{"compound": "Ba4CuInS6", "space_group": "P21/c, No. 14", "method": "r2SCAN+rVV10", "elastic constant (C11) [GPa]": 57.1, "elastic constant (C12) [GPa]": 27.6, "elastic constant (C13) [GPa]": 21.7, "elastic constant (C22) [GPa]": 64.8, "elastic constant (C23) [GPa]": 28.6, "elastic constant (C33) [GPa]": 79.6}
{"compound": "SrCa2US6", "space_group": "R3", "method": "r2SCAN+rVV10", "electron density of states mass [m_e]": 41, "effective density of conduction states at 300 K [per cm³]": 6.5e+21, "distance to the next conduction band [eV]": 0.32, "hole mass [m_e]": 4.8, "hole density of states mass [m_e]": 11, "effective density of valence states at 300 K [per cm³]": 8.7e+20}
{"compound": "zinc-blende boron nitride", "system": "migration of the copper interstitial, singly positive", "method": "RPA+ on HSE06's orbitals", "remark": "this method missed its lab check", "migration barrier (in all three dimensions) [eV]": 0.37}
{"compound": "wurtzite GaN", "space_group": "P63mc", "system": "Mg on Ga's site next to a vacancy of Ga", "method": "r2SCAN meta-GGA", "remark": "the host may rearrange around Mg_Ga–v_Ga(+1); the host may rearrange around Mg_Ga–v_Ga(0); Mg_Ga–v_Ga can rearrange into a lower defect", "transition level above valence band (+1/0) [eV]": 0.35}
{"compound": "CsLiSO3·2H2O", "space_group": "Cm, No. 8", "method": "r2SCAN meta-GGA", "remark": "signs depend on the cell's orientation", "piezoelectric stress coefficient (e31) [C/m²]": 0.31, "piezoelectric stress coefficient (e32) [C/m²]": -0.10, "piezoelectric stress coefficient (e33) [C/m²]": -0.20, "piezoelectric stress coefficient (e35) [C/m²]": -0.04}
{"compound": "amorphous Y0.7Hf0.3O1.65–4H-SiC interface", "method": "r2SCAN with hybrid band edges", "remark": "a learned potential made the glass", "hole barrier [eV]": 2.538}
{"compound": "MgCr3VS8", "space_group": "R3m, No. 160", "method": "r2SCAN meta-GGA", "shear modulus [GPa]": 31.5, "Young's modulus [GPa]": 81.5, "Poisson ratio": 0.29, "density [g/cm³]": 3.31, "hydrostatic bulk modulus [GPa]": 65.8, "universal anisotropy index": 0.36}
{"compound": "LaY3O6", "space_group": "Ia-3, No. 206", "method": "r2SCAN meta-GGA", "electron Frohlich coupling": 2.11, "electron polaron binding [meV]": 145, "electron polaron mass [m_e]": 0.85, "mean longitudinal polar phonon [meV]": 67}
{"compound": "Zn4Ga2MgAl", "space_group": "C2/m, No. 12", "system": "1 + 1 superlattice", "method": "MACE-MPA-0 (machine-learned potential)", "energy of formation [eV per atom]": 0.00}
{"compound": "NaSmP2S6", "space_group": "P21/c, No. 14", "method": "DFT-LDA", "energy of formation [eV per atom]": -0.98}
{"compound": "MoRu6", "space_group": "C2/m, No. 12", "system": "-1.6% biaxial strain in the (001) plane", "method": "GFN1-xTB (tight binding)", "volume [Å³ per atom]": 14.6}
{"compound": "P63/mmc BaNiO3(11-20) on Fm-3m NaH(100)", "method": "r2SCAN+rVV10 with HSE06 band edges", "valence offset (film less substrate) [eV]": -1.71, "conduction offset (film less substrate) [eV]": -3.41}